Calculations on Li2CdSnS4 [Pmn2_1] with r2SCAN meta-GGA yield a unit cell volume (16 atoms) of 365.1 Å³ and a volume per atom of 22.82 Å³.
Calculations on GaSbP2 [Ima2] with PET-OMat-S (machine-learned potential) yield a volume of the unit cell (32 atoms) of 735.4 Å³ and a volume per atom of 22.98 Å³.
With LAK, we obtain for TiOsGa2 [F-43m] a cell volume V of 238.6 Å³ and a number of atoms in the cell of 16.
With r2SCAN meta-GGA, we obtain for Cd5S2Se3 [C2] a volume of the unit cell of 548.0 Å³ and a number of atoms in the cell of 20.
Calculations on Ti4SbN2S [P-6m2] with r2SCAN+D3(BJ) yield a volume of the conventional unit cell (Z = 1) of 104.6 Å³ and a volume per atom of 13.08 Å³.
With vdW-DF3-opt2, we obtain for Bi2HgI2 [R-3m] a cell volume (hexagonal axes, Z = 3) of 537.3 Å³.
With DFT (PBEsol), we obtain for In2Cu [Fm-3m] a volume of the unit cell (Z = 4) of 245.6 Å³.
With r2SCAN meta-GGA, we obtain for IrAl [P4/mmm] a unit-cell volume (Z = 1) of 26.85 Å³.